1. tetragonal CoPt(101)/orthorhombic KO(110): r2SCAN+rVV10 with HSE06 band edges (remark: this method failed a lab check: a barrier's change between two metals on one substrate) ΦBn 2.28 eV, ΦBp 1.96 eV